Simulation summary

Calculations on the Ti-Ta-Nb-Mo compound TiTaNbMo₆ (P312) with LDA (remark: doubtful: it includes the strain energy of another functional's geometry) yield a ΔE_mix vs. P3̄1m TiTa₂Mo₆ and P3̄1m TiNb₂Mo₆ of 0.336 meV per atom.